MgCa17Ba9O27 (P3m1) | r2SCAN0 | unit cell volume (54 atoms) 847.8 Å³
Al8Cu4Y (I4/mmm) | DFT-PBE | unit cell volume (26 atoms) 400.3 Å³
CuFrS (Cmcm) | DFT-r2SCAN | unit cell volume (Z = 4) 423.2 Å³
FeRbIO6 (P312) | DFT-r2SCAN | unit cell volume (9 atoms) 139.3 Å³